the learned potential PET-MAD gives RbZr2N3 (I4/mmm) a MLIP-only relaxed energy of the most stable alternative structure found minus that of the crystal of -12 meV/atom.